DFT results

Crystal	Symmetry	Case	Method	Remark	Formation energy (EF = Eg/2) [eV]
clinopyroxene ZnSiO3	C2/c	Li on Zn's site, site 4e at 0 0.77 0.25, in the growth that favours it most	r²SCAN with HSE06 band edges	further charges may be stable	0.26